Task: estimate the r²SCAN result for TiWSi (Pnma).
Answer: magnetic moment 0.00 μB/formula unit

Q: What does r2SCAN+rVV10 give for rhombohedral Pb₄Bi₂Te₇ (R-3m)?
A: The net magnetic moment is 0.00 μB per formula unit.